Computed values

At the the study of doping limits (r2SCAN+rVV10, against HSE06's band edges) level, Sb(N3)3 (#148) shows an E_pin(p-type) − E_VBM of 2.91 eV.